Calculated properties

Calculations on rhodium(III) bromide [C2/m] (at a temperature of 300 K) with r2SCAN+rVV10 yield a cubic forces at classical thermal displacements percent of harmonic of 17, a four phonon percent of heat carrying phonons scattering of 7 and a tunnelling percent of conductivity of 1.

Calculations on SrAgAu2Ge [Imm2] with r2SCAN yield an interband ε2 (0.5 eV) of 35, an interband ε2 (0.75 eV) of 23, an interband ε2 (1 eV) of 18, an interband ε2 (1.25 eV) of 18, an interband ε2 (1.5 eV) of 18 and an interband ε2 (2 eV) of 15.

Calculations on CaRh2B2 [Fddd] with r2SCAN yield a phonon-limited resistivity at 300 K of 39.0 μΩ cm.

Calculations on MnGaIrO6 [C2/c] (at 300 K) with r2SCAN+U yield a median free path (heat carriers) of 62 nm, a median speed (heat carriers) of 3.1 km/s and a median lifetime (heat carriers) of 17 ps.

Calculations on the (110) surface of Zr3Ag5 [P4/mmm] (film 4.7 angstroms in thickness) with r2SCAN yield a mean distance to the nearest neighbour of 2.834 Å, a distance between the film's outermost nuclei of 2.651 Å and a shortest distance between two atoms of 2.802 Å.

With r2SCAN, we obtain for BaRhIr2Ga4 [R-3m] a reflectance (450 nm) of 44 %, a reflectance (550 nm) of 52 %, a reflectance (633 nm) of 48 % and a reflectance (650 nm) of 47 %.

With r2SCAN, we obtain for the 119Sn Mössbauer resonance in Sr3PdIn3Sn2 [P-62m] an isomer shift against CaSnO3 or SnO2 (Sn) of 2.07 mm/s, a quadrupole splitting (Sn) of 2.19 mm/s, a field gradient Vzz (Sn) of -26.5 ×10²¹ V/m² and a field gradient's asymmetry (Sn) of 0.00.

With r2SCAN, we obtain for Nb6NiAl2 [P-62m] a colour CIELAB (L*) of 80, a colour CIELAB (a*) of 2, a colour CIELAB (b*) of 3 and a colour CIELAB (C*) of 3.

With r2SCAN, we obtain for BaSrCu3O5 [C2/m] (C2/m order with 80% unlike pairs) a density of states within about 0.4 eV of the Fermi level of 0.258 states/eV per atom and an energy relative to the Amm2 order of -3.242 meV/atom.

Calculations on LaY2PdPt2Sn3 [Amm2] with r2SCAN yield an electrons per atom (filled shells, Pd 4d) of 9.2, a band centre from the Fermi level (filled shells, Pd 4d) of -3.82 eV, an electrons per atom (filled shells, Pt 5d) of 9.0, a band centre from the Fermi level (filled shells, Pt 5d) of -3.55 eV, an electrons per atom (filled shells, Sn 5s) of 1.4 and a band centre from the Fermi level (filled shells, Sn 5s) of -7.83 eV.

Calculations on MgNiAl4 [Pmma] with r2SCAN yield a theoretical band gap of 0.00 eV.

Calculations on Cs2AgBr7 [I4/mmm] with r2SCAN+rVV10 yield a nearest neighbours (Ag–Br) of 2.52 Å, a nearest neighbours (Br–Br) of 2.64 Å and a nearest neighbours (Cs–Br) of 3.85 Å.